DFT results

Calculations on rhombohedral MgZnGe<sub>2</sub>O<sub>6</sub> in R3, #146 with rigid-ion Morse (force field) yield a unit-cell volume (hexagonal axes, 30 atoms) of 294.8 Å³.